{"compound": "GeTa2O6", "space_group": "Cc", "method": "r²SCAN", "directionally averaged linear thermal expansion coefficient αL at 1000 K [10⁻⁶/K]": 4.9, "directionally averaged linear thermal expansion coefficient αL at 1300 K [10⁻⁶/K]": 5.0}
{"compound": "Zn3Ni2Ge", "space_group": "Fd-3m, #227", "method": "r²SCAN", "directionally averaged linear thermal expansion coefficient αL at 1000 K [10⁻⁶/K]": 16.9}
{"compound": "MgPtSi", "space_group": "Pnma", "method": "r²SCAN", "directionally averaged linear thermal expansion coefficient αL at 100 K [10⁻⁶/K]": 8.7, "directionally averaged linear thermal expansion coefficient αL at 200 K [10⁻⁶/K]": 12.4, "directionally averaged linear thermal expansion coefficient αL at room temperature [10⁻⁶/K]": 13.7, "directionally averaged linear thermal expansion coefficient αL at 400 K [10⁻⁶/K]": 14.2, "directionally averaged linear thermal expansion coefficient αL at 500 K [10⁻⁶/K]": 14.5, "directionally averaged linear thermal expansion coefficient αL at 700 K [10⁻⁶/K]": 14.7}